Computed values

## La4Co3RuSi4 (space group P-4m2)
r2SCAN meta-GGA results
bulk modulus: 54 GPa

## orthorhombic Y3Pt3Sn (space group Cmcm)
HSE06 hybrid DFT results
density of states within about 0.4 eV of the Fermi level: 0.503 states/eV per atom

## trigonal IrNi3Ge2 (space group P3m1)
DFT (PBEsol) results
density of states within about 0.4 eV of the Fermi level: 0.605 states/eV per atom

## Li2CuMgF6 (space group P1)
r2SCAN meta-GGA results
net moment: 0.10 μB/atom

## monoclinic GeTaF7 (space group P21/m)
r²SCAN+rVV10 results
exfoliation energy: 23.3 meV/Å²
exfoliation energy: 61 meV/atom
exfoliation energy without relaxing the layer: 29.0 meV/Å²

## DyNiAl4 (space group Cmcm)
r2SCAN meta-GGA results
electrons per atom (filled shells, Dy 5d): 2.5
band centre from the Fermi level (filled shells, Dy 5d): -2.58 eV
electrons per atom (filled shells, Ni 3d): 8.9
band centre from the Fermi level (filled shells, Ni 3d): -2.62 eV
electrons per atom (filled shells, Al 3p): 2.2
band centre from the Fermi level (filled shells, Al 3p): -3.54 eV

## Ta2N(0001)/La2Si2O7(001) junction
r²SCAN+rVV10 results
shortest distance across: 2.05 Å
interface dipole: 1.97 eV

## monoclinic CsAuS3 (space group C2/c), temp. 300 K
r²SCAN+rVV10 results
median speed (heat carriers along the worst direction): 1.0 km/s
median lifetime (heat carriers along the worst direction): 6.9 ps

## SrW0.75Mo0.25O4 (space group I41/a), random substitutional alloy
HSE06 hybrid DFT results
calculated band gap: 5.48 eV

## rhombohedral Ag3AuS2 (space group R32)
HSE06 hybrid DFT results
calculated least direct gap: 2.45 eV
calculated band gap with spin-orbit coupling: 2.08 eV
calculated least direct gap with spin-orbit coupling: 2.39 eV

## tetragonal WFe2Ir (space group P4/mmm)
r2SCAN meta-GGA results
wavelength (dip in reflectance): 440 nm
reflectance (dip in reflectance): 58 %

## orthorhombic Y-211 (space group Pnma)
r²SCAN and HSE06 results
static permittivity: 17.6
experimental value: static permittivity = 8.29 (ceramic, at 1 MHz and 10 MHz, sintered density 5.04 g/cm3)